Simulation summary

- rhombohedral ZnHgO2 in R-3m: DFT (r2SCAN) calculated band-gap energy 1.06 eV
- tetragonal Ru5TiSi4 in P4/mmm: DFT (r2SCAN) average volume per atom 12.8 Å³ per atom
- tetragonal rubidium copper trifluoride in I4/mcm: DFT (r2SCAN) (remark: without LO-TO splitting) top zone-centre optical mode 488 1/cm
- LiSr3SbO6 in R-3c: DFT (r2SCAN) E above hull 0.0 meV atom⁻¹, E_coh 5.03 eV/atom, mass density 5.23 g/cc, formation energy per atom including spin-orbit coupling -2.615 eV/atom
- orthorhombic AlNi2Ca in Pmmn: DFT (r2SCAN) partial DOS of Ca 3d states at E_F per eV and Ca atom 0.14, partial DOS of Ni 3d states at E_F per eV and Ni atom 0.35, partial DOS of Al 3p states at E_F per eV and Al atom 0.51
- rhombohedral U3CdNa4N8 in R-3m, O incorporated on the N sublattice, 18h site at (0.15, 0.85, 0.1): r2SCAN with HSE06 band edges (remark: further charges may be stable) zero-phonon line energy E_ZPL for capture of a hole by the defect with charge 0 1.25 eV
- O3-RhNaO2, Ho incorporated on the Na sublattice: hybrid DFT (HSE06) (remark: further charges may be stable; 4f levels left out) (+/2+) charge transition level above the VBM 1.99 eV, (+/2+) charge transition level below the CBM 1.23 eV
- triclinic C22H19NOSe in P1: r2SCAN+rVV10 hydrostatic pressure coefficient of the energy gap -87.8 meV/GPa, calculated volume deformation potential of the band gap a_V 0.96 eV, calculated derivative of the smallest direct gap with respect to ln V 0.54 eV, inverse volume compressibility 10.9 GPa
- hexagonal Ga2Ni4ZrHf in P-6m2: DFT (r2SCAN) volume-normalized absorption cross section of a small nanosphere in water (400–700 nm) 13 μm²/μm³, volume-normalized absorption cross section of a small nanosphere in water (700–1350 nm) 7.1 μm²/μm³
- tetragonal W3GeSi2 in P4/mmm: LAK (remark: doubtful: it includes the strain energy of another functional's geometry) E_form 0.42 eV/atom
- inverse trirutile WCr2O6 in P4_2/mnm: hybrid DFT (HSE06) E_form -2.25 eV/atom
- monoclinic Sn3SrS4 in Pm, F incorporated on the S sublattice, 1a position with (x, y, z) = (0.92, 0, 0.74): r2SCAN+rVV10 with HSE06 band edges (-/+) charge transition level above the VBM 0.80 eV, (-/+) charge transition level below the CBM 0.28 eV
- tetragonal AuRh2Zr2 in P4/mbm: DFT (r2SCAN) interband part of Im ε(ω) at a photon energy of 0.5 eV 100, interband part of Im ε(ω) at a photon energy of 0.75 eV 57, interband part of Im ε(ω) at a photon energy of 1 eV 38, interband part of Im ε(ω) at a photon energy of 1.25 eV 24, interband part of Im ε(ω) at a photon energy of 1.5 eV 20, interband part of Im ε(ω) at a photon energy of 2 eV 17
- monoclinic Zn2MgCaBa2Se6 in C2/m: SOGGA calculated min. direct gap 1.930 eV
- Mn5Cr(PO4)6 in P1: r2SCAN+U shifted to the HSE06 gap calculated optical absorption onset relative to E_g 0.16 eV, direct absorption onset at α = 10 μm⁻¹ 2.61 eV, 589 nm absorption coefficient due to k-conserving transitions 0.12 per μm, ideal solar cell efficiency for a 0.5 μm thick absorber with direct absorption only 17.0 %
- L10 NiCu in P4/mmm, dilute Sn solute: DFT (r2SCAN) (remark: it replaces Cu; with a chemical potential of 0.0 eV for the replaced atom) solution enthalpy referenced to the pure solute element -0.42 eV
- Ti3AlC2 in P63/mmc: DFT (r2SCAN) line resistivity at 8 nm linewidth and 300 K (square cross-section, r2SCAN with any spin-orbit coupling correction) 23.9 μΩ-cm, r2SCAN Drude scattering time τ of electrons at 300 K, including any SOC correction 26.6 fs, electrical resistivity due to phonon scattering at 77 K in the Ziman approximation, using r2SCAN with any correction for spin-orbit interaction 1.03 μΩ-cm, bare plasma frequency from the r2SCAN functional, after any correction for spin-orbit effects 3.30 eV, d ln ρ_e-ph/dT at T = 300 K (r2SCAN, SOC-corrected where applicable) 0.457 % per K, resistivity anisotropy ρ_max/ρ_min (r2SCAN, with any spin-orbit correction) 5.21
- Ca2Pt3O8 in R-3m, O vacancy, site 6c at 0 0 0.1, in equilibrium with the phases into which the crystal would decompose: r2SCAN with HSE06 band edges (remark: further charges may be stable) E_f(q = 0, E_F = E_VBM) 1.55 eV, E_f(q = -1, E_F = E_VBM) 3.19 eV, E_f(q = -2, E_F = E_VBM) 5.23 eV
- monoclinic Pd6Mn2Sb in C2/m: DFT (r2SCAN) net magnetic moment μ 0.00 μ_B/atom
- Ti3PbO in Pm-3m, on the lattice of Ti3SnO: DFT (PBEsol) N(E) within ~0.2 eV of E_F 1.231 states/eV per atom, spin polarisation near the Fermi level -8.97 %, max. atomic spin moment m_s 0.408 Bohr magnetons
- NiGe(BO3)2 in R-3, start: r²SCAN: G0W0 from r2SCAN E_g (G0W0/r2SCAN) 6.11 eV, minimum spin-conserving direct band gap (r2SCAN+G0W0) 6.12 eV, splitting between majority- and minority-spin conduction band minima in r²SCAN-based G0W0 0.07 eV, quasiparticle spin splitting of the VB edge in r²SCAN-based G_0W_0 0.37 eV
- tetragonal Mg12Ce in I4/mmm: DFT (r2SCAN) calculated band-gap energy 0.00 eV
- orthorhombic NaZnMoO5H in Pnma: DFT (r2SCAN) avg. Bader charge (Na) 0.91 e, avg. Bader charge (Zn) 1.41 e, avg. Bader charge (Mo) 2.70 e, avg. Bader charge (O) -1.13 e, avg. Bader charge (H) 0.62 e
- Mg5ZnGa2 in P63/mmc: DFT (r2SCAN) reflectance at a wavelength of 450 nm 79 %, reflectance at a wavelength of 550 nm 76 %, reflectance at a wavelength of 633 nm 72 %, reflectance at a wavelength of 650 nm 71 %
- cubic Pd2HfCd in Fm-3m: MS-B86bl N(E) within ~0.4 eV of E_F 0.552 states/eV per atom
- cubic BiAgCaBa in F-43m: r2SCAN+rVV10 (remark: without LO-TO splitting) top zone-centre optical mode 129 1/cm
- ZnTe1−xSex (x = 0.756) in F-43m, random mixed crystal: hybrid DFT (HSE06) calculated band-gap energy 2.23 eV
- trigonal TiHgTeO6 in P-31c: hybrid DFT (HSE06) calculated smallest direct gap 3.25 eV, calculated band gap with SOC 2.92 eV, calculated SOC-corrected minimum direct gap 3.18 eV
- tetragonal SnTiO4 in I-4m2: GW (G0W0 from r2SCAN) calculated band-gap energy 4.23 eV
- Y4Zr3O12 in P1, (12-3) surface, ending in Y4Zr3O12 over Y4Zr3O12, from the bulk band edges: hybrid DFT (HSE06) surface ionization potential 6.53 eV
- tetragonal Bi2Mg5Sb8 in I4_122, temperature: 900, bands: hse06, doping: 19: Boltzmann transport in two models of scattering (r2SCAN's bands fitted to HSE06's, with spin-orbit coupling) two-signed Seebeck coefficient at 900 K -282 μV K⁻¹
- hexagonal AlNi12VTi2 in P-6m2: DFT (r2SCAN) (ρλ)_max (worst transport axis) 73.9 ×10⁻¹⁶ Ω m²